Calculated properties

r2SCAN+rVV10 gives MoO₂I₂ [C2/c, No. 15] (P = 2 GPa) a longest distance from O to its first shell of neighbours of 1.872 Å and a change in volume of -5.077 %.

HSE06 predicts that MgGeO₃ [Pbca, No. 61] (-0.75% (001) biaxial strain) has a longest distance from O to its first shell of neighbours of 1.801 Å and a strain normal to the (001) plane of 0.637 %.